DFT results

* Ti2In [Cmcm], -1.5% biaxial strain in the (001) plane: GGA-PBEsol volume per atom 17.5 A^3/atom
* LiCa2Fe2N3 [C2/c]: r2SCAN shifted to the HSE06 gap long-wavelength index of refraction 2.85, electronic contribution to the dielectric constant 8.12, refractive index at 589 nm 3.44, birefringence Δn at long wavelengths 0.521, birefringence at 589 nm 1.021, direct optical absorption onset E_onset at 1 μm⁻¹ 1.71 eV